DFT results

When MoRuRhCo (space group Pm) is calculated with r2SCAN meta-GGA, the mean density of states in a window of roughly ±0.4 eV centred on E$_F$ is 0.741 states/eV per atom.

When Cs4Na2Li2TeSe3 (space group Fmm2) (at 4.5 GPa) is calculated with r2SCAN meta-GGA, the calculated minimum direct energy gap is 2.620 eV.

We ran r2SCAN+U on orthorhombic Cu$_2$NiTeO$_6$ (space group I2$_1$2$_1$2$_1$) and found that its Te 5p orbital occupancy per atom is 1.3, its tellurium 5p band centre (filled states only, valence band top at zero) is -6.14 eV, its O 2p orbital occupancy per atom is 5.1 and its oxygen 2p band centre (filled states only, valence band top at zero) is -3.32 eV.

We ran SCAN on LiAu (space group P4/nmm) (2 + 2 superlattice) and found that its calculated bandgap energy is 0.0 eV.

When monoclinic Pd$_{13}$In$_9$ (space group C2/m) is calculated with r2SCAN meta-GGA, the E$_{form}$ is -0.6 eV atom⁻¹.

When cubic Laves phase TaCo$_2$ is calculated with PBEsol+SOC, the mean density of states in a window of roughly ±0.2 eV centred on E$_F$ is 1.449 states/eV per atom, the highest spin magnetic moment among all atomic sites is 0.358 μ_B and the highest atom-resolved orbital moment m$_L$ in absolute value is 0.028 μ_B.

When trigonal SrPtSbO$_6$ (space group P312) is calculated with r2SCAN meta-GGA, the V$_{zz}$(Sr) is -5.76 ×10²¹ V/m², the η$_Q$(Sr) is 0.00, the magnitude of the Sr quadrupole coupling constant is 42.5 MHz, the highest Sr NQR frequency is 7.08 MHz, the V$_{zz}$(Sb) is 6.61 ×10²¹ V/m² and the η$_Q$(Sb) is 0.00.

We ran r2SCAN+rVV10 on monoclinic La$_3$Ge$_3$Br$_2$ (space group C2/m) and found that its free-carrier plasma frequency is 1.82 eV, its r.m.s. Fermi speed is 3.55 ×10⁵ m/s, its ρ·λ is 55.0 ×10⁻¹⁶ Ω m², its ω$_p$,min is 0.72 eV, its highest plasma frequency ω$_p$ in any direction is 2.78 eV and its product of bulk resistivity and mean free path (ρ$_{0λ}$) along the optimal axis is 24.8 ×10⁻¹⁶ Ω m².